LDA run on TaTiGe2 (No. 38) finished: unit cell volume = 127.0 Å³, number of atoms in the cell = 8, volume per atom = 15.87 Å³
r²SCAN run on GaAlIn2Sc8 (No. 44) finished: unit cell volume = 526.9 Å³, number of formula units Z = 2